[r2SCAN+rVV10] Br6SiYb (P-3): formation energy = -1.4 eV per atom
[PBEsol] Rh3Pd (Imm2): formation energy = 0.1 eV per atom
[HSE06+D3(BJ)] InAlSe3 (R3m), sheet, 1 layer (remark: doubtful: it includes the strain energy of another functional's geometry): formation energy = -0.7 eV per atom
[r2SCAN+rVV10] BaIn2BiSb (Pm): formation energy = -0.6 eV per atom
[r2SCAN] Y3Pt2Si2 (Cmcm): formation energy = -1.2 eV per atom
[r2SCAN+rVV10] K3Y3TiS8 (R-3m): formation energy = -2.0 eV per atom
[r2SCAN] Ca6Si2Sb (Immm): formation energy = -0.6 eV per atom
[r2SCAN] Pt4Ag2Au5 (P-1): formation energy = 0.0 eV per atom
[r2SCAN] Cu2In2S5Zn (Cm): formation energy = -0.7 eV per atom
[N12] As2CNV4 (P-3m1): formation energy = -0.7 eV per atom
[r2SCAN+rVV10] C17H14O2 (Cc): formation energy = -0.1 eV per atom
[r2SCAN+rVV10] Te4Ti2Zn (C2/m): formation energy = -0.7 eV per atom
[MS1] ordered Sn0.25Ge0.125Si0.625 (P1) (remark: doubtful: it includes the strain energy of another functional's geometry): formation energy = 0.2 eV per atom
[r2SCAN] IrPuSn (P-62m): formation energy = -0.8 eV per atom
[rev-vdW-DF2] ordered In2SSe1.5Te0.5 (Pm): formation energy = -0.5 eV per atom
[r2SCAN] CeRhAl (Pnma): formation energy = -0.9 eV per atom
[r2SCAN+U] Ni5Co3O8 (Im-3m): formation energy = -1.2 eV per atom
[r2SCAN+rVV10] PtSbSr (P63/mmc): formation energy = -1.0 eV per atom
[r2SCAN] CsIrNbO6 (Imma): formation energy = -1.8 eV per atom
[PET-OMat-S (machine-learned potential)] Cd4Pt (I4/m): formation energy = -0.1 eV per atom
[r2SCAN] Ag4Ga2In5 (P-1): formation energy = 0.0 eV per atom
[r2SCAN+U] TlFeO2 (P21): formation energy = -1.3 eV per atom
[HSEsol] Ag16BaIn16S15Se16 (P2): formation energy = -0.5 eV per atom
[r2SCAN] N2OZr6 (Pnnm): formation energy = -1.6 eV per atom